* GaO₆Tb₃ in Cmc2₁, No. 36, at T = 300 K: r²SCAN frequency ω at which the normalized cumulative κL reaches 50% 53 1/cm, frequency ω at which the normalized cumulative κL reaches 90% 137 1/cm
* MnO₈Sb₂Sn in Cmmm, No. 65, at T = 600 K: r2SCAN+U frequency ω at which the normalized cumulative κL reaches 50% 87 1/cm, frequency ω at which the normalized cumulative κL reaches 90% 220 1/cm
* Bi₂DyIO₄ in P4/mmm, No. 123, at T = 600 K: r²SCAN frequency ω at which the normalized cumulative κL reaches 50% 63 1/cm, frequency ω at which the normalized cumulative κL reaches 90% 306 1/cm
* GaMnO₆Te in C2/c, No. 15, at T = 600 K: r2SCAN+U frequency ω at which the normalized cumulative κL reaches 50% 82 1/cm, frequency ω at which the normalized cumulative κL reaches 90% 254 1/cm